compound & space group & case & theory & remark & defect formation energy E^f for a mid-gap Fermi level [eV] \\
\hline
BaB2Se4 & Cccm & Se vacancy, site 8k at 0.25 0.25 0.14, in the growth that favours it most & r2SCAN+rVV10 with HSE06 band edges & further charges may be stable & 3.08 \\
BaP$_8$ & P$\bar{1}$, No. 2 & substitutional Ge on the P site (GeP), Wyckoff position 2i (0.1, 0.73, 0.96), at the chemical potential limit that most favours the defect & r2SCAN with HSE06 band edges & - & 0.64 \\
Sr$_3$Si$_2$As$_4$ & C2/c, No. 15 & substitutional Se on the As site (SeAs), 8f site at (0.24, 0.43, 0.25), most favorable growth conditions for the defect & r2SCAN+rVV10 with HSE06 band edges & - & 0.63 \\
Ag2GeTeS2 & Imm2 & Sb on Ge's site, in the growth that favours it most & r2SCAN+rVV10 with HSE06 band edges & - & 0.93 \\
Cd$_2$Ge$_2$As$_3$P & C2, No. 5 & substitutional C on the As site (CAs), 4c position, (x, y, z) = (0.25, 0.26, 0.72), growth chemical potentials minimizing the defect's E$_{form}$ & r2SCAN+rVV10 with HSE06 band edges & - & 2.39 \\
MgHgSi$_2$P$_4$ & I$\bar{4}$, No. 82 & missing Hg atom (VHg), growth conditions giving the lowest defect formation energy & r2SCAN with HSE06 band edges & further charges may be stable & 1.72 \\
La4Al2O9 & P21/c & Mg on La's site, site 4e at 0.47 0.58 0.19, in the growth that favours it most & r2SCAN with HSE06 band edges & - & 1.47 \\
Dy2O3 & Ia-3 & P on O's site, in the growth that favours it most & r2SCAN with HSE06 band edges & further charges may be stable & 2.77 \\
Ag$_2$InGaTe$_4$ & I$\bar{4}$, No. 82 & missing Ga atom (VGa), growth conditions giving the lowest defect formation energy & r2SCAN+rVV10 with HSE06 band edges & further charges may be stable & 1.43 \\
Cu$_4$Zr$_7$S$_{16}$ & R3m, No. 160 & substitutional N on the S site (NS), 3a site (0, 0, 0.43), most favorable growth conditions for the defect & r2SCAN with HSE06 band edges & - & 1.21 \\
Ba2DySbO6 & Fm-3m & Sb vacancy, in the growth that favours it most & r2SCAN with HSE06 band edges & - & 4.27 \\
SrLaSbTe & R3m, No. 160 & substitutional Mn on the La site (MnLa), growth conditions giving the lowest defect formation energy & r2SCAN+rVV10 with HSE06 band edges & further charges may be stable & 1.35 \\
MoFe$_2$P$_{12}$ & Pbcn, No. 60 & substitutional N on the P site (NP), 8d site (0.17, 0.02, 0.8), growth conditions most favorable to the defect & r2SCAN with HSE06 band edges & - & 2.54 \\
Cu$_2$HgSiTe$_2$Se$_2$ & C2, No. 5 & substitutional Li on the Hg site (LiHg), growth conditions giving the lowest defect formation energy & r2SCAN+rVV10 with HSE06 band edges & - & 0.09 \\
Hg$_2$CdTe$_3$ & Cc, No. 9 & missing Hg atom (VHg), 4a site (0, 0.08, 0), most favorable growth conditions for the defect & r2SCAN+rVV10 with HSE06 band edges & further charges may be stable & 1.13 \\
chalcopyrite GaAlP$_2$ & - & Al-on-Ga antisite defect (AlGa), growth conditions giving the lowest defect formation energy & r2SCAN with HSE06 band edges & - & -0.02 \\
NaCaSiO$_3$(OH) & P2$_1$, No. 4 & Na-on-Ca antisite defect (NaCa), growth conditions giving the lowest defect formation energy & r2SCAN with HSE06 band edges & further charges may be stable & -0.10 \\
T-YTaO$_4$ & - & substitutional Zr on the Y site (ZrY), growth conditions giving the lowest defect formation energy & r2SCAN with HSE06 band edges & - & -0.83 \\
alpha-Mg$_3$Bi$_2$ & P$\bar{3}$m1, No. 164 & Bi self-interstitial (Bi$_{i}$), growth conditions giving the lowest defect formation energy & r2SCAN+rVV10 with HSE06 band edges & - & 1.61 \\
K$_3$AlP$_2$ & P$\bar{1}$, No. 2 & substitutional Ni on the Al site (NiAl), Wyckoff position 2i (0.35, 0.22, 0.57), at the chemical potential limit that most favours the defect & r2SCAN+rVV10 with HSE06 band edges & further charges may be stable & 0.97 \\
Cu$_2$HgSiSe$_4$ & Pmn2$_1$, No. 31 & substitutional N on the Se site (NSe), 2a site (0, 0.29, 0.84), most favorable growth conditions for the defect & r2SCAN with HSE06 band edges & - & 2.82 \\
beta-WO$_3$ & Pbcn, No. 60 & substitutional N on the O site (NO), 8d site (0.22, 0.49, 0.01), growth conditions most favorable to the defect & r2SCAN with HSE06 band edges & - & 3.18 \\
Cd$_4$Te$_3$Se & Pmm2, No. 25 & interstitial H (H$_{i}$), growth conditions giving the lowest defect formation energy & r2SCAN+rVV10 with HSE06 band edges & - & 1.61 \\
SrAl2Sb2O7 & R32 & Li on Sr's site, in the growth that favours it most & r2SCAN with HSE06 band edges & further charges may be stable & 2.54 \\
Cd$_4$Te$_2$SeS & I$\bar{4}$2m, No. 121 & substitutional Sm on the Cd site (SmCd), growth conditions giving the lowest defect formation energy & r2SCAN+rVV10 with HSE06 band edges & - & 1.21 \\
AgCd$_2$InSe$_4$ & I$\bar{4}$2m, No. 121 & missing Se atom (VSe), growth conditions giving the lowest defect formation energy & r2SCAN+rVV10 with HSE06 band edges & further charges may be stable & 2.06 \\
C$_{14}$H$_{14}$Cl$_2$N$_4$Zn & P2$_1$, No. 4 & missing Cl atom (VCl), 2a site at x = 0.08, y = 0.18, z = 0.37, in equilibrium with the competing phases the host would decompose into & r2SCAN+rVV10 with HSE06 band edges & - & 0.97 \\
chalcopyrite CuGaTe$_2$ & - & missing Te atom (VTe), growth conditions giving the lowest defect formation energy & r2SCAN+rVV10 with HSE06 band edges & further charges may be stable & 2.38 \\
TeO$_2$ & C2/c, No. 15 & substitutional Cr on the Te site (CrTe), growth conditions giving the lowest defect formation energy & r2SCAN+rVV10 with HSE06 band edges & - & 2.24 \\
AgCuAl2S4 & I-42m & Mg on Cu's site, in the growth that favours it most & r2SCAN with HSE06 band edges & further charges may be stable & 0.69 \\
AgCuS & Pnma, No. 62 & missing Cu atom (VCu), growth conditions giving the lowest defect formation energy & r2SCAN with HSE06 band edges & - & 0.04 \\
Li$_5$TaO$_5$ & C2/m, No. 12 & Li self-interstitial (Li$_{i}$), growth conditions giving the lowest defect formation energy & r2SCAN with HSE06 band edges & further charges may be stable & 0.07 \\